Simulation summary

When the Li₂AgPb (111) surface [F4̄3m] (top layer Li, then Pb) is calculated with DFT (r2SCAN), the work function is 3.1 eV.
When the FeB-type titanium monoboride (001) surface is calculated with DFT (r2SCAN), the work function is 3.5 eV.
We ran DFT (r2SCAN) on the Sr₂ZrTaO₆ (001) surface [C2/m] (top layer a half-occupied layer of Ta, then 2 O) and found that its work function is 2.5 eV.
When the (10-10) surface of Y3Ni2CuAl3 [P-62m] (18.1 Å film) is calculated with DFT (PBEsol), the work function is 3.1 eV.
When the (11-20) surface of YNi4GaAl2 [R-3m] (6.0 Å film) is calculated with DFT (LDA), the work function is 4.6 eV.
When the TiPdAu₂ (100) surface [Pmmn] (slab thickness = 9.4 Å) is calculated with rev-vdW-DF2, the work function is 5.1 eV.
We ran DFT (r2SCAN) on the La₃Zn₄Ga₄ (114) surface [Immm] and found that its work function is 3.8 eV.
When the (11-20) surface of AgSnBi [R-3m] (9.0 Å film) is calculated with DFT (r2SCAN), the work function is 4.5 eV.
We ran DFT (r2SCAN) on the C14 YOs₂ (101̄1) surface (top layer Os, then YOs) and found that its work function is 3.5 eV.
We ran DFT (r2SCAN) on the Nb₂B (332) surface [I4/mcm] and found that its work function is 4.2 eV.
We ran DFT (PBEsol) on a neutral Ti vacancy in a sheet of ZrTi3Se8 (36-atom cell) and found that its work function is 5.9 eV.
When the SrCa₂Ir (001) surface [Cmcm] (slab thickness = 4.6 Å) is calculated with hybrid DFT (HSE06), the work function is 2.6 eV.
We ran DFT (r2SCAN) on the La₂PdGa₁₀ (101) surface [I4/mmm] (top layer Ga, then Pd) and found that its work function is 4.0 eV.
We ran DFT (r2SCAN) on the Pd₄Ag₃Hg (111) surface [Pmmm] and found that its work function is 4.7 eV.
We ran r²SCAN+rVV10 on the Ag₂GaSbTe₄ (111) surface [Fmm2] (top layer Te, then Sb) and found that its work function is 5.3 eV.
When the (311) surface of L12 TiPd3 [Pm-3m] (7.0 Å film) is calculated with DFT (r2SCAN), the work function is 4.4 eV.
We ran DFT (r2SCAN) on the Ba₂Pd (101) surface [I4₁/amd] and found that its work function is 2.2 eV.
We ran DFT (PBEsol) on the Mg₃PtPd (010) surface [Cmcm] (slab thickness = 15.9 Å) and found that its work function is 2.8 eV.
When the (10-10) surface of La3Pt2In3 [P-62m] (13.5 Å film) is calculated with DFT (r2SCAN), the work function is 2.8 eV.
We ran DFT (r2SCAN) on the Ba₉In₄ (101) surface [I4/m] (slab thickness = 5.4 Å) and found that its work function is 2.2 eV.
We ran DFT (r2SCAN) on the half-Heusler HoPdBi (110) surface (slab thickness = 4.7 Å) and found that its work function is 3.8 eV.
When the Hf₃ZrN₂ (100) surface [C2/m] is calculated with DFT (r2SCAN), the work function is 4.6 eV.
When the Ti₃Co₄Zn (112̄3) surface [R3̄m] is calculated with DFT (r2SCAN), the work function is 4.0 eV.
When the LuPd₂Si₂ (001) surface [I4/mmm] (top layer Lu, then Si) is calculated with DFT (r2SCAN), the work function is 3.1 eV.